First-principles data

## Ba2EuSbO6 (space group Fm-3m)
r²SCAN results
saturation magnetization: 0.45 T

## silver antimony sulfide (space group #62)
rVV10 results
polycrystalline shear wave velocity: 1.474 km s⁻¹
Debye temperature from elastic constants: 169.7 K

## GeSi7C8 (space group #186)
HSE06+D3 results
calculated band-gap energy (incl. SOC): 3.08 eV
calculated density: 3.70 g cm⁻³
energy above the convex hull of competing phases: 44 meV per atom

## CaNi2Al5 (space group #71)
r²SCAN results
plasma frequency: 4.73 eV
Fermi-surface rms average of vF: 6.46 ×10⁵ m/s
ρ0 × λ: 15.4 ×10⁻¹⁶ Ω m²
minimum plasma energy ħω_p: 4.37 eV
highest plasma frequency ωp in any direction: 5.30 eV
ρλ product along the best axis: 12.9 ×10⁻¹⁶ Ω m²